{"compound": "Zr8Si", "space_group": "I4/mmm, tetragonal", "method": "r2SCAN", "Drude plasma frequency [eV]": 3.05, "root mean square (RMS) electron velocity on the Fermi surface [×10⁵ m/s]": 2.98, "resistivity–mean free path product (ρλ) [×10⁻¹⁶ Ω m²]": 17.2, "smallest principal plasma frequency [eV]": 2.94, "maximum plasma frequency [eV]": 3.10, "figure of merit ρλ along the optimal transport axis [×10⁻¹⁶ Ω m²]": 16.6}
{"compound": "BiNdO3", "space_group": "P4/nmm, tetragonal", "method": "r2SCAN+U", "ρ_calc [g/cm^3]": 7.85, "formation energy ΔEcp relative to the most competing phases [meV/atom]": 56}
{"compound": "AuCu4Ni", "space_group": "C2/m, monoclinic", "method": "r2SCAN", "Fermi-level density of states [per eV per atom]": 0.39}
{"compound": "Ir4RhY2Ge3", "space_group": "P-4m2, tetragonal", "method": "r2SCAN", "ΔEf [eV atom⁻¹]": -0.8}
{"compound": "TcP3", "space_group": "Pnma, orthorhombic", "method": "r2SCAN", "elastic stiffness C44 [GPa]": 159, "elastic stiffness C55 [GPa]": 156, "elastic stiffness C66 [GPa]": 94.4}
{"compound": "InZr4Sc", "space_group": "Cmmm, orthorhombic", "method": "r2SCAN", "B [GPa]": 83.4}
{"compound": "Al4SrSb2O12", "space_group": "I4/m, tetragonal", "system": "evaluated at temperature T = 600 K", "method": "r2SCAN", "intragrain lattice thermal conductivity along a for a grain size of 100 nm [W/mK]": 2.4, "intragranular κ_lat along the b axis (grain size 100 nm) [W/mK]": 2.4, "c-axis lattice thermal conductivity of a single 100 nm grain [W/mK]": 3.3}
{"compound": "CoNiCa2O6", "space_group": "I4/m, tetragonal", "method": "r2SCAN+U", "worst-axis ρ0λ [×10⁻¹⁶ Ω m²]": 50.2, "spin polarization P of the electric current [%]": 100}
{"compound": "YMgNi4Sn2", "space_group": "R-3m", "method": "r2SCAN", "reflectance at 450 nm [%]": 38, "reflectance at 550 nm [%]": 50, "reflectance at 633 nm [%]": 55, "reflectance at 650 nm [%]": 56}
{"compound": "TaBaF7", "space_group": "Pa-3, cubic", "system": "O_F, Wyckoff position 24d at (0.1, 0.13, 0.77)", "method": "r2SCAN with HSE06 band edges", "(2+/+) charge transition level above the VBM [eV]": 0.76, "(2+/+) charge transition level below the CBM [eV]": 7.30, "(+/0) charge transition level above the VBM [eV]": 1.97, "(+/0) charge transition level below the CBM [eV]": 6.09, "(0/-) charge transition level above the VBM [eV]": 3.87, "(0/-) charge transition level below the CBM [eV]": 4.19}
{"compound": "ilmenite BiNaO3", "method": "r2SCAN+D3", "ΔEf [eV atom⁻¹]": -1.3}
{"compound": "Cd3Hg2Zn3S8", "space_group": "P3m1", "system": "-1% biaxial strain in the (0001) plane", "method": "r2SCAN", "softest optical mode frequency at q = 0 (negative if unstable) [cm-1]": 16.24}
{"compound": "Al2YLaO6", "space_group": "Imm2, orthorhombic", "system": "+1.6% [100] uniaxial strain, lateral dimensions fixed", "method": "r2SCAN", "conduction-band effective mass [m_0]": 0.77}
{"compound": "Ir3Ta2B5", "space_group": "Imm2, orthorhombic", "method": "r2SCAN", "electric field gradient Vzz at Ta [×10²¹ V/m²]": 14.5, "electric field gradient asymmetry η at the tantalum nucleus": 0.45, "Ta quadrupolar coupling magnitude [MHz]": 1111, "highest-frequency Ta NQR line [MHz]": 233}
{"compound": "RhPS", "space_group": "Pca21, orthorhombic", "method": "r2SCAN+rVV10", "ΔEf [eV atom⁻¹]": -0.9}
{"compound": "La2O", "space_group": "P4/mmm, tetragonal", "method": "r2SCAN", "average volume per atom [Å³/atom]": 23}
{"compound": "TaIrPd2", "space_group": "Amm2", "method": "r2SCAN", "remark": "metallic, and in good metals electrons carry most of the heat", "Pugh's ratio B/G": 2.48, "P-wave velocity VP [km s⁻¹]": 5.02, "shear-wave speed cs [km s⁻¹]": 2.57, "Debye velocity [km s⁻¹]": 2.88, "ΘD [K]": 347, "minimum lattice thermal conductivity κ_min [W/mK]": 0.93}
{"compound": "NaSn2As3O12", "space_group": "R-3c, rhombohedral", "method": "r2SCAN", "effective mass of holes in the a–b plane [m_0]": 1.8, "hole effective mass along the c axis [m_0]": 6.9}
{"compound": "SnAu2Cu3", "space_group": "C2/m, monoclinic", "system": "(010)-plane biaxial strain: -3%, cell clamped out of plane", "method": "PET-OMAD-S (machine-learned potential)", "remark": "without LO-TO splitting", "highest optical phonon frequency at Γ [cm-1]": 214}
{"compound": "Rh2MnSc", "space_group": "P4/mmm, tetragonal", "method": "WC", "electronic density of states near the Fermi level (within about 0.2 eV) [states/eV per atom]": 0.436, "Fermi velocity averaged over the Fermi surface [10⁵ m/s]": 3.846, "spin polarisation in the vicinity of the Fermi level [%]": 52.29, "highest spin magnetic moment among all atomic sites [μB]": 3.495, "MAE per atom (> 0 for easy axis) [meV/atom]": -0.075, "MCA energy density (+ easy axis, − easy plane) [MJ/m³]": -0.814}
{"compound": "SnMgCu2Se4", "space_group": "P-42m, tetragonal", "method": "r2SCAN", "root-mean-square displacement of Cu along one axis at 298 K [Å]": 0.140, "root-mean-square displacement of Mg along one axis at 298 K [Å]": 0.120, "root-mean-square displacement of Sn along one axis at 298 K [Å]": 0.102, "root-mean-square displacement of Se along one axis at 298 K [Å]": 0.108}
{"compound": "CuRh", "space_group": "R-3m, rhombohedral", "method": "r2SCAN", "bulk resistivity × MFP, basal plane [10⁻¹⁶ Ω m²]": 4.806, "c-axis resistivity–mean free path product [10⁻¹⁶ Ω m²]": 5.553}
{"compound": "(110)-oriented CuB2S4O16 surface", "space_group": "P-1, triclinic", "system": "O termination above O, SO (out of SO2), O (out of SO2), O, B, S and 2 O, from the bulk band edges", "method": "r2SCAN", "valence band maximum below the vacuum level [eV]": 9.3}
{"compound": "ferroelectric LiTaO3", "space_group": "R3c", "system": "interstitial Cl", "method": "HSE06", "(+/-) charge transition level above the VBM [eV]": 2.62, "(+/-) charge transition level below the CBM [eV]": 2.78}
{"compound": "TlIF", "space_group": "P21/c", "method": "r2SCAN+rVV10", "electric field gradient Vzz at F [×10²¹ V/m²]": 4.16, "electric field gradient asymmetry η at the fluorine nucleus": 0.40}
{"compound": "CoZnCa4Si4O14", "space_group": "P-4, tetragonal", "method": "r2SCAN+U and HSE06", "elastic stiffness C11 [GPa]": 153, "elastic stiffness C12 [GPa]": 94.9, "elastic stiffness C13 [GPa]": 57.7, "elastic stiffness C33 [GPa]": 164, "elastic stiffness C44 [GPa]": 25.6, "elastic stiffness C66 [GPa]": 58.1}
{"compound": "Ga4Rh2LaSr", "space_group": "Amm2, orthorhombic", "method": "r2SCAN", "average atomic basin volume of strontium from Bader analysis [Å³]": 18.5, "average atomic basin volume of lanthanum from Bader analysis [Å³]": 23.3, "average atomic basin volume of rhodium from Bader analysis [Å³]": 22.0, "average atomic basin volume of gallium from Bader analysis [Å³]": 19.6}
{"compound": "Ti8GaC4", "space_group": "I4/m", "method": "r2SCAN", "ΔEf [eV atom⁻¹]": -0.8}
{"compound": "UPuN2", "space_group": "R-3m", "method": "r2SCAN", "U 6d PDOS at EF (states/eV/U atom)": 0.20, "U 5f PDOS at EF (states/eV/U atom)": 2.16, "Pu 6d PDOS at EF (states/eV/Pu atom)": 0.31, "Pu 5f PDOS at EF (states/eV/Pu atom)": 1.54, "N 2p PDOS at EF (states/eV/N atom)": 0.026}
{"compound": "Ta2Zr2C3", "space_group": "C2/m, monoclinic", "method": "r2SCAN", "elastic stiffness C46 [GPa]": -10.6}
{"compound": "PrFeOS2", "space_group": "Pbcm", "method": "r2SCAN", "ΔEf [eV atom⁻¹]": -1.9}
{"compound": "Si3Ge5O16", "space_group": "P1, triclinic", "method": "PBEsol", "average volume per atom [Å³/atom]": 13}